Ga4B3As7 (R3m), (0001) biaxial strain, ε = +2% / GW (G₀W₀@r²SCAN) / calculated band gap: 0.78 eV
Sr2LaNbO6 (C2/m), fixed Ba2LaNbO6 cell / PBEsol / calculated band gap: 3.12 eV
Ba3Sn2O7 (Cmmm), -2.4% biaxial strain in the (100) plane / HSE06 / calculated band gap: 3.64 eV
Rb5AuO2Te (P4/mmm) / HSE06 / calculated band gap: 2.33 eV